[DFT-PBEsol] Fe2CoNi3 (Cmmm): volume per atom = 10.7 Å³/atom